Compound	Method	Remark	Effective work function (EWF) [eV]
crystalline HfN deposited on Al2O3	r2SCAN	a learned potential made the glass; this method failed its lab check	5.396
Ca3Ni deposited on HfO2	r2SCAN	a learned potential made the glass; this method failed a lab check: effective work function on HfO₂	3.264
Pt3Ni on amorphous HfO2	r2SCAN	a learned potential made the glass; this method failed a lab check: effective work function on HfO₂	4.972
Ti3Nb deposited on Al2O3	r2SCAN	a learned potential made the glass; this method failed a lab check: effective work function on HfO₂	3.753
W on amorphous Al2O3	r2SCAN	a learned potential made the glass; this method failed a lab check: effective work function on HfO₂	4.02
PtSi3 on amorphous Al2O3	r2SCAN	a learned potential made the glass; this method failed a lab check: effective work function on HfO₂	4.123
largely disordered Cu3Hf deposited on ZrO2, interfacial oxygen 4.5 nm⁻²	r2SCAN	a learned potential made the glass; this method failed its lab check	3.871
Ni3Si deposited on HfO2	r2SCAN	a learned potential made the glass; this method failed a lab check: effective work function on HfO₂	4.193
crystalline ZrC deposited on ZrO2, interfacial oxygen 4.5 nm⁻²	r2SCAN	a learned potential made the glass; this method failed its lab check	3.575